DFT results

[WC] cubic LiCu3TiTe4 in P-43m, No. 215: frequency of the lowest Γ-point optical mode (negative values denote imaginary frequencies) = 56.26 cm^-1